DFT results

Formula  Symmetry  Functional  Remark  Result
TaSnS3Se  Pm, no. 6  HSE  -  theoretical E_gap 0.00 eV
SrCuAu4Al2  R-3m, no. 166  r²SCAN  -  ε_1 at 633 nm -11; ε_2 at 633 nm 18
YMgPdZn  F-43m, no. 216  r²SCAN  -  elastic stiffness constant C11 109 GPa; elastic stiffness constant C12 65.4 GPa; elastic stiffness constant C44 27.5 GPa
AgUNbO6  P-31c, no. 163  r²SCAN  -  nearest-neighbour bond length d(Nb–O) 2.00 Å; nearest-neighbour bond length d(U–O) 2.08 Å; nearest-neighbour bond length d(Ag–O) 2.48 Å
Sr3Al2HfO8  P-3m1, no. 164  HSE  -  theoretical E_gap 5.22 eV
melt-quenched amorphous 46La2O3·40.9SiO2·13.1HfO2  -  r²SCAN with HSE06's shift  a learned potential made the glass  theoretical optical band gap (Tauc) 5.563 eV; real part of the refractive index at 633 nm 1.918
SrAgBi  Pnma, no. 62  r²SCAN+rVV10  -  enthalpy of formation -0.71 eV/atom
Ga0.875In0.125N/Ga0.9375Al0.0625N, (0001) orientation, at the in-plane lattice constant of GaN  -  HSE06 + SOC  -  CBO (Ga0.9375Al0.0625N − Ga0.875In0.125N) 0.410 eV; theoretical energy gap of Ga0.875In0.125N 2.746 eV; theoretical energy gap of Ga0.9375Al0.0625N 3.346 eV